Simulation summary

## GaAlAsSb (No. 25), external pressure of 1.5 GPa
PBEsol results
lowest optical-branch frequency at the BZ center (negative for an imaginary mode): 58.01 1/cm
isotropic average of the lattice thermal conductivity tensor at 300 K: 28.44 W/mK
κl,avg (300 K, no isotope scattering): 28.87 W/mK

## Cs2RbKF4 (No. 10), at the lattice parameters of Cs2RbTlF4
HSE12s results
lowest optical-branch frequency at the BZ center (negative for an imaginary mode): 43.91 1/cm

## CuPN2 (No. 122), uniaxial strain ε = -1.2% along [001]
PBEsol results
lowest optical-branch frequency at the BZ center (negative for an imaginary mode): 117.3 1/cm
average high-frequency dielectric constant: 6.848
long-wavelength refractive index n∞ averaged over polarisation directions: 2.617
refractive index difference ne − no: -0.045

## KRhF6 (No. 148), external pressure of 15 GPa
r2SCAN results
lowest optical-branch frequency at the BZ center (negative for an imaginary mode): -341.0 1/cm

## KLiIn2Se4 (No. 82)
r2SCAN results
lowest optical-branch frequency at the BZ center (negative for an imaginary mode): 52.51 1/cm
average high-frequency dielectric constant: 5.114
long-wavelength refractive index n∞ averaged over polarisation directions: 2.261

## Pt3IrSi2 (Cm)
PBEsol results
remark: doubtful: it relaxed to a cell whose proportions differ from the given one's by over 8%
lowest optical-branch frequency at the BZ center (negative for an imaginary mode): 111.0 1/cm
basal-plane resistivity due to electron-phonon scattering at 300 K: 3.015 micro-ohm cm
phonon-induced electrical resistivity in the c direction at 300 K: 3.070 micro-ohm cm
electron-phonon coupling constant λ: 0.090
electron mean free path λ (300 K): 59.23 nm

## Sc2SnC (No. 166)
SevenNet-0 (machine-learned potential) results
lowest optical-branch frequency at the BZ center (negative for an imaginary mode): 76.48 1/cm

## Mg2Hg5S7 (No. 160), strained +4.5% in shear between [0001] and [1-100]
PET-OMAD-S (machine-learned potential) results
lowest optical-branch frequency at the BZ center (negative for an imaginary mode): 14.58 1/cm

## TiNbWAl (No. 99), external pressure of 5 GPa
PET-MAD-S 1.6 (machine-learned potential) results
lowest optical-branch frequency at the BZ center (negative for an imaginary mode): 153.6 1/cm

## In4AlAs2P3 (No. 44)
PET-OMAD-S (machine-learned potential) results
lowest optical-branch frequency at the BZ center (negative for an imaginary mode): 45.88 1/cm
isotropic average of the lattice thermal conductivity tensor at 300 K: 15.15 W/mK
κl,avg (300 K, no isotope scattering): 15.17 W/mK

## ordered CdS0.5Se0.5 (No. 141)
CHGNet 0.3.0 (machine-learned potential) results
lowest optical-branch frequency at the BZ center (negative for an imaginary mode): -89.80 1/cm

## RbNa3Ga4H4 (Pm)
SevenNet-0 (machine-learned potential) results
lowest optical-branch frequency at the BZ center (negative for an imaginary mode): 49.84 1/cm